Calculated properties

crystal & space group & functional & remark & result \\
\hline
Pt$_8$Te & I4/mmm & r2SCAN+rVV10 & - & net magnetic moment 0.00 μB/formula unit \\
Cs$_4$(N$_3$)$_3$I & Im-3 & PBEsol & - & total spin moment per formula unit 0.00 μB \\
K$_3$NaSe$_2$ & Ibam & r2SCAN+rVV10 & - & total magnetic moment per formula unit 0.00 μB \\
Pb$_2$Y$_3$SbTe$_8$ & C2/m & r2SCAN+rVV10 & - & magnetic moment 0.00 μB per formula unit \\
K2SnO2 & P212121 & r2SCAN & - & total spin moment 0.00 μB/formula unit \\
MgSi$_7$As$_2$ & I-4m2 & r2SCAN+rVV10 & - & total magnetic moment 0.00 μB per formula unit \\
CaGd$_2$InS & P4/mmm & BLYP+U & not the ground state & magnetic moment 14.57 μB/formula unit \\
Na$_2$Mo$_3$Te$_3$O$_{16}$ & C2 & HSE06+D3 & - & total spin moment 0.00 μB per formula unit \\
V$_{12}$Ga$_2$NiPd & Fm-3 & PBEsol & another spin order may be lower & net magnetic moment 1.73 μB/formula unit \\
Zr$_6$Al$_4$N$_3$ & C2/m & r2SCAN & - & total magnetic moment 0.00 μB per formula unit \\
LaOs$_4$Sb$_{12}$ & Im-3 & HSE06 & - & total magnetization 0.66 μB per formula unit \\
Co$_2$Ni$_3$Cu & P4/mmm & optB88-vdW & - & magnetic moment per formula unit 4.89 μB \\
AlVMoO6 & P42nm & r2SCAN+U & - & net moment 0.00 μB/formula unit \\
Ga$_3$Al$_5$O$_{12}$ & Cm & r2SCAN & - & net moment per formula unit 0.00 μB \\
Ta5WC4 & R3m & PBE & - & total magnetic moment 0.00 μB per formula unit \\
SrPtSb-type BaPtAs & - & r2SCAN+rVV10 & - & total spin moment 0.00 μB/formula unit \\
NaLiAl2Se4 & Pm & HSEsol & - & total magnetic moment per formula unit 0.00 μB \\
MnCuTi$_2$O$_6$ & R3 & LDA & another spin order may be lower & total magnetization 4.0 μB per formula unit \\
Sr2Rh4AuSb3 & P-4m2 & r2SCAN & - & net moment per formula unit 0.00 μB \\
TeS$_2$ & Ama2 & r2SCAN+rVV10 & - & magnetic moment per formula unit 0.00 μB \\
Fe2Al2As2O9 & Pbam & r2SCAN+U & - & total spin moment 0.00 μB per formula unit \\
Ti2Si & I4/mcm & r2SCAN & - & net magnetic moment 0.00 μB per formula unit \\
Ca$_4$Cu$_2$P$_3$I & P-3m1 & r2SCAN & - & magnetic moment 0.00 μB/formula unit \\
LaAc$_4$Ni$_2$Pd$_2$In & P2/m & r2SCAN & - & total magnetization 0.00 μB per formula unit \\